cubic ZrSc₃P₃ [P2₁3, No. 198] by r2SCAN meta-GGA → mean Bader charge (Sc) 1.50 e, mean Bader charge (Zr) 1.42 e, mean Bader charge (P) -1.97 e
HfSnAs2 [P-6m2] by r2SCAN meta-GGA → reflectance (450 nm) 54 %, reflectance (550 nm) 50 %, reflectance (633 nm) 52 %, reflectance (650 nm) 53 %
triclinic C₂₀H₄₄Li₂N₄ [P-1, No. 2] by HSE06 hybrid DFT → calculated least direct gap 4.42 eV, calculated band gap with spin-orbit coupling 4.34 eV
monoclinic Au₃Ca₃Si [C2/m, No. 12] by r2SCAN meta-GGA → field gradient Vzz (Si) 2.49 ×10²¹ V/m²
triclinic Li₂Rb₂SiO₄ [P-1, No. 2], absolute temperature 300 K by r2SCAN meta-GGA → frequency below which heat is carried (50%) 46 cm-1, frequency below which heat is carried (90%) 236 cm-1
Sr4SnTe5 [I4/mmm], electrons by r²SCAN + spin-orbit coupling (remark: The undoped crystal's own electrons and holes change the coefficient by 10 μV/K or more up to 10¹⁸ per cm³ at 900 K, and the second set's often at heavier doping and lower temperature too. Those values hang on the gap, and on giving electrons and holes the same relaxation time. r2SCAN usually makes a gap too narrow. HSE06 gives these bands a gap of 1.07 eV) → Seebeck coefficient at 900 K (doping 1e+18 per cm³) -523 μV/K, Seebeck coefficient at 900 K (doping 1e+19 per cm³) -378 μV/K, Seebeck coefficient at 900 K (doping 1e+20 per cm³) -207 μV/K, Seebeck coefficient at 900 K (doping 1e+21 per cm³) -77 μV/K
demicheleite-(Cl) (BiSCl), absolute temperature 300 K by r²SCAN+rVV10 → lattice thermal conductivity within one 100 nm grain (a) 0.50 W/(m K), lattice thermal conductivity within one 100 nm grain (b) 2.2 W/(m K), lattice thermal conductivity within one 100 nm grain (c) 0.59 W/(m K)
orthorhombic LiNaB₄O₇ [Fdd2, No. 43] by r2SCAN meta-GGA → calculated band gap 6.7 eV
tetragonal ordered Cd₀.₂₅Zn₀.₇₅Se [P-4m2, No. 115], (110) plane strained biaxially by +0.75% by PBEsol+U → energy relative to the unstrained cell 0.556 meV/atom, mean in-plane stress, positive in tension 0.515 GPa
rhombohedral W₂ZnLa₂Ba₂O₁₂ [R-3, No. 148], holes by r²SCAN + spin-orbit coupling (remark: The holes are so heavy that they may hop rather than move in bands, which the calculation assumes) → Seebeck coefficient at 600 K (doping 1e+18 per cm³) 823 μV/K, Seebeck coefficient at 600 K (doping 1e+19 per cm³) 625 μV/K, Seebeck coefficient at 600 K (doping 1e+20 per cm³) 426 μV/K, Seebeck coefficient at 600 K (doping 1e+21 per cm³) 228 μV/K
orthorhombic Bi₂SnCaO₈ [Cmm2, No. 35] by HSE06 hybrid DFT → calculated band gap 1.0 eV
Ca2Ir4InSi3 [P-4m2] by vdW-DF3-opt2 → calculated band gap 0.0 eV